First-principles data

With derived from AMSET without the carriers' screening of phonons (r2SCAN's bands fitted to HSE06's, with spin-orbit coupling), and from the phonons' Boltzmann equation (r2SCAN+rVV10), we obtain for Rb<sub>2</sub>SiAs<sub>2</sub> (No. 72) an n-type zT_max at 600 K with κ<sub>lat</sub> extrapolated from 300 K of 0.419. Calculations on BaSe<sub>2</sub>S (No. 4) (temperature: 300) with derived from AMSET without the carriers' screening of phonons (r2SCAN's bands fitted to HSE06's, with spin-orbit coupling), and from the phonons' Boltzmann equation (r2SCAN+rVV10) yield an n-type zT_max at 600 K with κ<sub>lat</sub> extrapolated from 300 K of 0.288.